DFT (PBEsol) predicts that Sn2Ge3S2Te3 (space group Cm) (+1% uniaxial strain along [100], other dimensions held) has a frequency of the lowest Γ-point optical mode (negative values denote imaginary frequencies) of 37.50 cm⁻¹.
PET-OMAD-S+D3(BJ) (machine-learned potential) gives Mg2Al2Te4Se (space group P-3m1) (+1% uniaxial strain along [1-100], other dimensions held) a frequency of the lowest Γ-point optical mode (negative values denote imaginary frequencies) of 31.00 cm⁻¹.
HISS gives NiAs-type TiSe (space group P63/mmc) (+2% biaxial strain in the (11-20) plane, other dimensions held) a frequency of the lowest Γ-point optical mode (negative values denote imaginary frequencies) of 166.8 cm⁻¹.
HSE06+D3 predicts that HHgCl3 (space group #2) (at 3 GPa) has a frequency of the lowest Γ-point optical mode (negative values denote imaginary frequencies) of 23.48 cm⁻¹.
DFT (PBEsol) predicts that Zr2TiPtSi4 (space group Pm) has a frequency of the lowest Γ-point optical mode (negative values denote imaginary frequencies) of 79.21 cm⁻¹.
PET-OMAD-S (machine-learned potential) predicts that B19 VPt (+4.5% uniaxial strain along [001]) has a frequency of the lowest Γ-point optical mode (negative values denote imaginary frequencies) of 84.27 cm⁻¹.
MACE-MPA-0 (machine-learned potential) gives the magnesium mercury telluride MgHgTe2 (space group #12) a frequency of the lowest Γ-point optical mode (negative values denote imaginary frequencies) of 15.75 cm⁻¹.
DFT (PBEsol) gives In5GaN6 (space group P3m1) a frequency of the lowest Γ-point optical mode (negative values denote imaginary frequencies) of 47.65 cm⁻¹, an average κ_L at 300 K of 51.52 W/(m·K), a κ_L (⊥ c, 300 K) of 58.44 W/(m·K) and an average lattice thermal conductivity of the isotopically pure crystal at 300 K of 52.27 W/(m·K).
r2SCAN meta-GGA predicts that SnSiGe2 (space group P3m1) (+4.5% uniaxial strain along [1-100], other dimensions held) has a frequency of the lowest Γ-point optical mode (negative values denote imaginary frequencies) of 36.07 cm⁻¹.
r2SCAN meta-GGA gives Al3NP2 (space group #156) (-1% biaxial strain in the (0001) plane) a frequency of the lowest Γ-point optical mode (negative values denote imaginary frequencies) of 98.45 cm⁻¹.
DFT (PBEsol) gives CrAgTe4 (space group P2/m) (remark: not the ground state) a frequency of the lowest Γ-point optical mode (negative values denote imaginary frequencies) of 50.71 cm⁻¹.
DFT (PBEsol) predicts that the lithium mercury bismuth fluoride LiHgBiF6 (space group #143) has a frequency of the lowest Γ-point optical mode (negative values denote imaginary frequencies) of 57.37 cm⁻¹, an average electronic part of the relative permittivity of 3.479, a static refractive index n(0) averaged over directions of 1.865 and a birefringence (n_e − n_o) of 0.046.
r2SCAN+D3(BJ) predicts that Rb2TeO2F4 (space group #87) (-2.4% uniaxial strain along [001]) has a frequency of the lowest Γ-point optical mode (negative values denote imaginary frequencies) of 17.22 cm⁻¹, an average electronic part of the relative permittivity of 2.179, a static refractive index n(0) averaged over directions of 1.476 and a birefringence (n_e − n_o) of 0.041.
DFT (PBEsol) gives In3GaAs3Sb (space group #160) a frequency of the lowest Γ-point optical mode (negative values denote imaginary frequencies) of 33.12 cm⁻¹, an average κ_L at 300 K of 16.02 W/(m·K), a κ_L (⊥ c, 300 K) of 17.06 W/(m·K), a κ_L along the c axis at 300 K of 13.94 W/(m·K) and an average lattice thermal conductivity of the isotopically pure crystal at 300 K of 16.09 W/(m·K).
DFT (PBEsol) predicts that the gallium aluminum nitride Ga2AlN3 (space group #36) has a frequency of the lowest Γ-point optical mode (negative values denote imaginary frequencies) of 151.3 cm⁻¹, an average κ_L at 300 K of 112.8 W/(m·K) and an average lattice thermal conductivity of the isotopically pure crystal at 300 K of 119.9 W/(m·K).
DFT (PBEsol) gives NiO2F (space group C2221) a frequency of the lowest Γ-point optical mode (negative values denote imaginary frequencies) of 123.0 cm⁻¹.
DFT (PBEsol) gives the magnesium cadmium zinc sulfide Mg2CdZn2S5 (space group #119) a frequency of the lowest Γ-point optical mode (negative values denote imaginary frequencies) of 45.68 cm⁻¹, an average electronic part of the relative permittivity of 5.259, a static refractive index n(0) averaged over directions of 2.293 and a birefringence (n_e − n_o) of -0.024.
optPBE-vdW gives the tungsten molybdenum selenide WMoSe4 (space group #8) (at 4 GPa) a frequency of the lowest Γ-point optical mode (negative values denote imaginary frequencies) of 99.90 cm⁻¹.
HSE06 hybrid DFT gives CsKRb2Mg4As4 (space group I4mm) a frequency of the lowest Γ-point optical mode (negative values denote imaginary frequencies) of 61.32 cm⁻¹.
PET-OMat-S (machine-learned potential) gives FeMnNi3 intermetallic (space group #44) a frequency of the lowest Γ-point optical mode (negative values denote imaginary frequencies) of 119.0 cm⁻¹.
MACE-MPA-0 (machine-learned potential) predicts that RuNi2Zn3 intermetallic (space group #123) has a frequency of the lowest Γ-point optical mode (negative values denote imaginary frequencies) of 106.2 cm⁻¹.
DFT (PBEsol) gives RhNiAl2 intermetallic (space group #8) a frequency of the lowest Γ-point optical mode (negative values denote imaginary frequencies) of 147.4 cm⁻¹, an electron-phonon coupling constant λ of 0.254 and an electron mean free path λ (300 K) of 11.34 nm.
Stillinger-Weber (force field) predicts that Hg3SeTe2 (space group #119) (-2.25% uniaxial strain along [100]) has a frequency of the lowest Γ-point optical mode (negative values denote imaginary frequencies) of 44.62 cm⁻¹.
SevenNet-0 (machine-learned potential) gives RuCu2Al intermetallic (space group #216) a frequency of the lowest Γ-point optical mode (negative values denote imaginary frequencies) of 150.7 cm⁻¹.
HISS+SOC predicts that the sodium gold iodide Na3AuI2 (space group #139) has a frequency of the lowest Γ-point optical mode (negative values denote imaginary frequencies) of 22.35 cm⁻¹.
PET-OMat-S (machine-learned potential) predicts that Ni5SiAs (space group #123) (-0.5% uniaxial strain along [001]) has a frequency of the lowest Γ-point optical mode (negative values denote imaginary frequencies) of 138.4 cm⁻¹.
r2SCAN+D3(BJ) predicts that Mo2W2Se7S (space group #8) (-1.5% uniaxial strain along [001], other dimensions held) has a frequency of the lowest Γ-point optical mode (negative values denote imaginary frequencies) of 25.27 cm⁻¹.
DFT (PBEsol) gives the niobium zinc germanide NbZn2Ge (space group #123) a frequency of the lowest Γ-point optical mode (negative values denote imaginary frequencies) of 95.59 cm⁻¹.
r2SCAN meta-GGA gives CsScH2P2O8 (space group #14) (+4.5% uniaxial strain along [100]) a frequency of the lowest Γ-point optical mode (negative values denote imaginary frequencies) of 35.49 cm⁻¹, an average electronic part of the relative permittivity of 2.706 and a static refractive index n(0) averaged over directions of 1.645.
HSE06 hybrid DFT predicts that Cd2SnGeP4 (space group I-4) (+1.2% biaxial strain in the (100) plane) has a frequency of the lowest Γ-point optical mode (negative values denote imaginary frequencies) of 64.95 cm⁻¹.
r2SCAN+rVV10 predicts that 2H-tungsten ditelluride (space group #194) (+0.8% uniaxial strain along [0001]) has a frequency of the lowest Γ-point optical mode (negative values denote imaginary frequencies) of 20.44 cm⁻¹.
PET-OMat-S (machine-learned potential) predicts that YZrNi4Al2 intermetallic (space group #187) has a frequency of the lowest Γ-point optical mode (negative values denote imaginary frequencies) of 108.3 cm⁻¹.